Calculations on orthorhombic ScRuAuZn (Pmmm) with r2SCAN yield a quadrupole coupling size (Ru) of 93.8 MHz, a highest NQR line (Ru) of 28.1 MHz, a field gradient Vzz (Zn) of -2.99 ×10²¹ V/m², a field gradient's asymmetry (Zn) of 0.88, a quadrupole coupling size (Zn) of 8.83 MHz and a highest NQR line (Zn) of 2.38 MHz.
Calculations on Zr3Ni2RhGa3 (P-62m) with r2SCAN yield a quadrupole coupling size (Ni) of 24.9 MHz, a highest NQR line (Ni) of 12.5 MHz, a field gradient Vzz (Rh) of 10.4 ×10²¹ V/m², a field gradient's asymmetry (Rh) of 0.00, a field gradient Vzz (Ga) of 2.99 ×10²¹ V/m² and a field gradient's asymmetry (Ga) of 0.05.
With r2SCAN, we obtain for Hf4CuP (P4/mcc) a quadrupole coupling size (Cu) of 20.8 MHz, a highest NQR line (Cu) of 10.4 MHz, a field gradient Vzz (P) of 7.46 ×10²¹ V/m² and a field gradient's asymmetry (P) of 0.00.
Calculations on TiNb3V (P21/m) with r2SCAN yield a quadrupole coupling size (V) of 0.742 MHz and a highest NQR line (V) of 0.143 MHz.
Calculations on monoclinic Cs2ThI4Br2 (C2/m) with r2SCAN+rVV10 yield a quadrupole coupling size (Th) of 1297 MHz, a highest NQR line (Th) of 389 MHz, a field gradient Vzz (I) of 10.8 ×10²¹ V/m², a field gradient's asymmetry (I) of 0.58, a quadrupole coupling size (I) of 180 MHz and a highest NQR line (I) of 51.0 MHz.
Calculations on monoclinic RbBeInI4 (P2_1/m) with r2SCAN+rVV10 yield a quadrupole coupling size (Be) of 0.073 MHz, a highest NQR line (Be) of 0.040 MHz, a field gradient Vzz (In) of 3.63 ×10²¹ V/m², a field gradient's asymmetry (In) of 0.67, a quadrupole coupling size (In) of 67.8 MHz and a highest NQR line (In) of 10.9 MHz.
Calculations on orthorhombic BaCu3Ga2 (Cmcm) with r2SCAN yield a quadrupole coupling size (Ga) of 14.6 MHz and a highest NQR line (Ga) of 8.22 MHz.
Calculations on orthorhombic ScNiRhCu (Pmmm) with r2SCAN yield a quadrupole coupling size (Ni) of 9.40 MHz, a highest NQR line (Ni) of 4.72 MHz, a field gradient Vzz (Rh) of -8.41 ×10²¹ V/m², a field gradient's asymmetry (Rh) of 0.33, a field gradient Vzz (Cu) of -3.14 ×10²¹ V/m² and a field gradient's asymmetry (Cu) of 0.97.
With r2SCAN, we obtain for trigonal K3LiCr2O8 (P-3m1) a quadrupole coupling size (Cr) of 5.93 MHz and a highest NQR line (Cr) of 2.97 MHz.
Calculations on CoRuAl2 (P4/mmm) with r2SCAN yield a quadrupole coupling size (Ru) of 12.1 MHz, a highest NQR line (Ru) of 3.24 MHz, a field gradient Vzz (Al) of 0.05 ×10²¹ V/m², a field gradient's asymmetry (Al) of 0.54, a quadrupole coupling size (Al) of 0.191 MHz and a highest NQR line (Al) of 0.054 MHz.
Calculations on hexagonal SrAu3Bi3 (P6_3/m) with r2SCAN+rVV10 yield a quadrupole coupling size (Bi) of 441 MHz and a highest NQR line (Bi) of 71.5 MHz.
With r2SCAN, we obtain for orthorhombic Y4GaGeN (Cmcm) a quadrupole coupling size (Ge) of 27.2 MHz, a highest NQR line (Ge) of 4.53 MHz, a field gradient Vzz (N) of 3.97 ×10²¹ V/m², a field gradient's asymmetry (N) of 0.00, a quadrupole coupling size (N) of 1.96 MHz and a highest NQR line (N) of 1.47 MHz.
With r2SCAN, we obtain for orthorhombic Mg2NiPdGe2 (Ibam) a quadrupole coupling size (Ni) of 3.91 MHz, a highest NQR line (Ni) of 2.03 MHz, a field gradient Vzz (Pd) of 2.75 ×10²¹ V/m², a field gradient's asymmetry (Pd) of 0.49, a quadrupole coupling size (Pd) of 44.0 MHz and a highest NQR line (Pd) of 12.6 MHz.
With r2SCAN, we obtain for iodosodalite (Na4Al3Si3O12I) a quadrupole coupling size (O) of 3.75 MHz, a highest NQR line (O) of 1.11 MHz and a field gradient Vzz (I) of 0.00 ×10²¹ V/m².
With r2SCAN+rVV10, we obtain for ZnMnTe2 (P-4m2) a quadrupole coupling size (Mn) of 8.16 MHz, a highest NQR line (Mn) of 2.45 MHz, a field gradient Vzz (Te) of -10.1 ×10²¹ V/m² and a field gradient's asymmetry (Te) of 0.87.
Calculations on orthorhombic CsNpNbO6 (Imma) with r2SCAN+U yield a quadrupole coupling size (Nb) of 63.9 MHz and a highest NQR line (Nb) of 10.6 MHz.
With r2SCAN+rVV10, we obtain for TlPbBr3 (R3c) a quadrupole coupling size (Br) of 111 MHz and a highest NQR line (Br) of 55.5 MHz.
Calculations on Pd4Sb (I4/m) with r2SCAN yield a quadrupole coupling size (Sb) of 82.1 MHz and a highest NQR line (Sb) of 24.6 MHz.
With r2SCAN, we obtain for tetragonal Ti2MnRh2CuAl2 (P-4m2) a quadrupole coupling size (Mn) of 12.8 MHz, a highest NQR line (Mn) of 3.85 MHz, a field gradient Vzz (Cu) of 0.05 ×10²¹ V/m², a field gradient's asymmetry (Cu) of 0.00, a quadrupole coupling size (Cu) of 0.254 MHz and a highest NQR line (Cu) of 0.127 MHz.
Calculations on monoclinic Ga2VCl8 (C2/c) with r2SCAN+U+rVV10 yield a quadrupole coupling size (V) of 0.444 MHz and a highest NQR line (V) of 0.095 MHz.
Calculations on HfNbZn6 (P4/mmm) with r2SCAN yield a quadrupole coupling size (Nb) of 18.0 MHz and a highest NQR line (Nb) of 3.01 MHz.
With r2SCAN, we obtain for monoclinic LaTaN3 (C2/m) a quadrupole coupling size (Ta) of 503 MHz and a highest NQR line (Ta) of 96.6 MHz.
With r2SCAN+rVV10, we obtain for orthorhombic MnInZrTe3 (Cmcm) a quadrupole coupling size (In) of 38.8 MHz, a highest NQR line (In) of 6.43 MHz, a field gradient Vzz (Zr) of -1.79 ×10²¹ V/m², a field gradient's asymmetry (Zr) of 0.01, a quadrupole coupling size (Zr) of 7.60 MHz and a highest NQR line (Zr) of 2.28 MHz.
Calculations on rhombohedral Ni3InSnS2 (R-3m) with r2SCAN yield a quadrupole coupling size (In) of 402 MHz, a highest NQR line (In) of 67.1 MHz, a field gradient Vzz (Sn) of -26.9 ×10²¹ V/m², a field gradient's asymmetry (Sn) of 0.00, a field gradient Vzz (S) of -2.53 ×10²¹ V/m² and a field gradient's asymmetry (S) of 0.00.